First-principles data

Sr3SbBO3(11-28) surface (space group P63/mmc) | band alignment in G0W0 (on r²SCAN's bands) (remark: about 1.3 eV less on a face of like energy) | surface ionisation energy by G0W0 at the most stable face 4.92 eV | surface electron affinity by G0W0 1.23 eV
BiIn3S6 (bismuth indium sulfide) (space group P21/m), (20-1) surface | band alignment in G0W0 (on r²SCAN's bands) | surface ionisation energy by G0W0 at the most stable face 6.57 eV | surface electron affinity by G0W0 4.12 eV
Al4SnO7 (aluminum tin oxide) (space group Pmn21), (100) surface | band alignment in G0W0 (on r²SCAN's bands) (remark: edges about 0.7 eV deeper on a face of like energy) | surface ionisation energy by G0W0 at the most stable face 7.99 eV | surface electron affinity by G0W0 at the most stable face 1.91 eV